At the GGA-PBEsol level, Mg3CuZn2 intermetallic (P4/mmm, No. 123) shows a unit cell volume (Z = 1) of 98.98 Å³.